Calculated properties

According to GW (G₀W₀@r2SCAN), Ca3Li4N6Si2 in C2/m, #12 has a theoretical least direct gap of 4.39 eV, a quasiparticle weight at valence top of 0.78 and a quasiparticle weight at conduction bottom of 0.82.
At the HSE06 level, B_Be–V_Be in α-beryllia (remark: another spin is within 0.1 eV) shows a net spin moment (charge +2) of 3 μB.
According to r2SCAN with HSE06's shift, Ta0.58Ti0.42O2.29 glass (remark: a learned potential made the glass) has a theoretical Tauc gap of 4.276 eV and a refractive index at 633 nm of 2.222.
According to r2SCAN, Cu2EuNbO8Sr2 in I4/mcm, #140 has an electron effective mass of 24.00 m_e.
At the r2SCAN level, Au5In in R32 shows an absorption of a small sphere in water (400 to 700 nm) of 26 μm²/μm³ and an absorption of a small sphere in water (700 to 1350 nm) of 1.7 μm²/μm³.
According to r2SCAN, Ta7Si (tantalum silicide) in P2/m, #10 has a density of 15.41 g/cm³, an energy above competing phases of 32 meV/atom, a cohesive energy of 7.76 eV/atom and a states at Fermi level of 0.86 per eV per atom.
At the r2SCAN+SOC level, Fe3Ge (iron germanide) in Pmmn, #59 shows a spin magnetisation of 1.85 T. Experiment gives Fe3Ge (Ni3Sn type, P63/mmc) a saturation moment per atom of 1.43 μB.
At the r2SCAN with HSE06 band edges level, V_Zn in ordered Mg0.2Zn0.8S in P3m1, #156 (Wyck. 1b, frac. coords. 1/3 2/3 0.7) shows an emission width at 300 K (electron capture at charge -1) of 0.36 eV.